According to r2SCAN, ZrIrIn5 in P4/mmm has a plasma frequency of 5.00 eV, a rms Fermi velocity of 7.50 ×10⁵ m/s, a resistivity times mean free path of 15.4 ×10⁻¹⁶ Ω m², a lowest plasma frequency of 3.64 eV, a highest plasma frequency of 5.56 eV and a resistivity times mean free path along best axis of 12.6 ×10⁻¹⁶ Ω m².

At the r2SCAN level, Cu10GaAl6 in P-31m shows a plasma frequency of 6.15 eV, a rms Fermi velocity of 9.35 ×10⁵ m/s, a resistivity times mean free path of 13.1 ×10⁻¹⁶ Ω m², a lowest plasma frequency of 6.08 eV, a highest plasma frequency of 6.18 eV and a resistivity times mean free path along best axis of 12.7 ×10⁻¹⁶ Ω m².

According to r2SCAN, CeCoGa in C2/m has a plasma frequency of 1.81 eV, a rms Fermi velocity of 1.90 ×10⁵ m/s, a resistivity times mean free path of 30.3 ×10⁻¹⁶ Ω m², a lowest plasma frequency of 1.72 eV, a highest plasma frequency of 1.94 eV and a resistivity times mean free path along best axis of 27.6 ×10⁻¹⁶ Ω m².

At the r2SCAN level, La5Ru2Ga in I4/mcm shows a plasma frequency of 2.32 eV, a rms Fermi velocity of 2.35 ×10⁵ m/s, a resistivity times mean free path of 23.7 ×10⁻¹⁶ Ω m², a lowest plasma frequency of 1.99 eV, a highest plasma frequency of 2.47 eV and a resistivity times mean free path along best axis of 20.8 ×10⁻¹⁶ Ω m².

According to r2SCAN, CeNi5 in P6/mmm has a plasma frequency of 3.42 eV, a rms Fermi velocity of 2.71 ×10⁵ m/s, a resistivity times mean free path of 12.9 ×10⁻¹⁶ Ω m², a lowest plasma frequency of 3.10 eV, a highest plasma frequency of 3.99 eV and a resistivity times mean free path along best axis of 9.37 ×10⁻¹⁶ Ω m².

According to r2SCAN, Y4PdAl in F-43m has a plasma frequency of 1.60 eV, a rms Fermi velocity of 1.69 ×10⁵ m/s and a resistivity times mean free path of 34.9 ×10⁻¹⁶ Ω m².

According to r2SCAN, LaPdAu2 in Pmmn has a plasma frequency of 4.23 eV, a rms Fermi velocity of 6.45 ×10⁵ m/s, a resistivity times mean free path of 19.1 ×10⁻¹⁶ Ω m², a lowest plasma frequency of 3.62 eV, a highest plasma frequency of 4.75 eV and a resistivity times mean free path along best axis of 17.2 ×10⁻¹⁶ Ω m².

According to r2SCAN, Pt3Sb2 in Ibam has a plasma frequency of 3.92 eV, a rms Fermi velocity of 6.81 ×10⁵ m/s, a resistivity times mean free path of 23.6 ×10⁻¹⁶ Ω m², a lowest plasma frequency of 3.66 eV, a highest plasma frequency of 4.17 eV and a resistivity times mean free path along best axis of 21.5 ×10⁻¹⁶ Ω m².

At the r2SCAN level, CrCoAlB2 in Amm2 shows a plasma frequency of 1.81 eV, a rms Fermi velocity of 2.29 ×10⁵ m/s, a resistivity times mean free path of 35.6 ×10⁻¹⁶ Ω m², a lowest plasma frequency of 0.91 eV, a highest plasma frequency of 2.28 eV and a resistivity times mean free path along best axis of 23.1 ×10⁻¹⁶ Ω m².

At the r²SCAN+rVV10 level, PdV2Se6 in C2/m shows a plasma frequency of 1.88 eV, a rms Fermi velocity of 3.28 ×10⁵ m/s, a resistivity times mean free path of 49.8 ×10⁻¹⁶ Ω m², a lowest plasma frequency of 0.56 eV, a highest plasma frequency of 2.89 eV and a resistivity times mean free path along best axis of 23.5 ×10⁻¹⁶ Ω m².

At the r2SCAN level, Pd4Au5Zn in P4/mmm shows a plasma frequency of 5.93 eV, a rms Fermi velocity of 7.27 ×10⁵ m/s, a resistivity times mean free path of 11.4 ×10⁻¹⁶ Ω m², a lowest plasma frequency of 5.64 eV, a highest plasma frequency of 6.08 eV and a resistivity times mean free path along best axis of 10.2 ×10⁻¹⁶ Ω m².

According to r2SCAN, Sc11Pd4Ga9 in Cmmm has a plasma frequency of 2.78 eV, a rms Fermi velocity of 3.30 ×10⁵ m/s, a resistivity times mean free path of 24.1 ×10⁻¹⁶ Ω m², a lowest plasma frequency of 1.60 eV, a highest plasma frequency of 4.04 eV and a resistivity times mean free path along best axis of 13.1 ×10⁻¹⁶ Ω m².